rhombohedral LaAlO3 in R-3c, Mg on Al's site next to a vacancy of Al | PBE0 (remark: the host may rearrange around Mg_Al–v_Al(+2); the host may rearrange around v_Al(+2); a lower state of v_Al(+2) may be missing; a level of Mg_Al–v_Al may be missing) | association energy ((Mg_Al-V_Al)^•• from Mg_Al^× + V_Al^••, positive if bound): 0.93 eV
C18H18O6Zn in C2, no. 5 | r2SCAN+rVV10 | G-modulus: 6.9 GPa | elastic modulus: 17.9 GPa | transverse contraction ratio: 0.30 | mass density: 1.67 g/cm3 | bulk modulus B: 14.2 GPa | elastic anisotropy index Aᵁ: 2.4
Zn3Hg5Se4Te4 in P3m1, Cm order with 50% unlike pairs | HSEsol (remark: doubtful: it includes the strain energy of another functional's geometry) | E − E(Cm order, 58% unlike pairs): -7.438 meV per atom
NdSO5H in P2_1/c, no. 14 | GW (G0W0@r2SCAN) (remark: 4f levels left out) | computed smallest direct gap: 9.34 eV | QP renormalization factor Z_VBM: 0.80 | quasiparticle residue at the bottom of the conduction band: 0.86
HfSbTe in Immm, no. 71 | r2SCAN+rVV10 | magnitude of C_Q(Sb): 354 MHz | highest-frequency Sb NQR line: 104 MHz | principal component of the electric field gradient at the tellurium site: 2.87 ×10²¹ V/m² | quadrupole asymmetry parameter for tellurium: 0.39
Zn3V2Nb4C3 in C2/c, no. 15 | r²SCAN | principal component of the electric field gradient at the vanadium site: 0.85 ×10²¹ V/m² | quadrupole asymmetry parameter for vanadium: 0.17 | magnitude of C_Q(V): 1.06 MHz | highest-frequency V NQR line: 0.227 MHz
C10H9NO6 in P-1 | r2SCAN+rVV10 | atomic volume: 9.2 Å3/atom
BaSi2O5 in C2/c, no. 15, fluorine substitutional on oxygen, frac. coords [0.23, 0.01, 0.91], Wyckoff symbol 8f | r2SCAN with HSE06 band edges | (1+/1-) thermodynamic transition level above the valence band edge: 4.95 eV | (1+/1-) thermodynamic transition level below the conduction band edge: 1.62 eV